| Compound | Space group | Functional | Remark | Result |
|---|---|---|---|---|
| B2 CoFe | Pm-3m | LAK | - | total spin moment 4.88 μB per formula unit |
| Br1 Eu2 H3 | P-3m1, trigonal | r²SCAN | - | magnetic moment 14.00 μB/formula unit |
| Rb2Cr3F9 | P1 | r²SCAN+U | the magnetic order is undecided | net moment 11.00 μB per formula unit |
| Fe2 Li3 Mo1 O6 | C2/m, monoclinic | r²SCAN | - | total spin moment 0.00 μB/formula unit |